{"compound": "In2Al4As5Bi", "space_group": "P3m1, No. 156", "method": "PET-MAD-S 1.6 (machine-learned potential)", "shear modulus (VRH average) [GPa]": 30.28, "VRH-averaged elastic modulus E [GPa]": 77.62, "stiffness matrix element C11 [GPa]": 100.9, "stiffness matrix element C12 [GPa]": 43.52, "stiffness matrix element C13 [GPa]": 29.80, "stiffness matrix element C33 [GPa]": 126.0}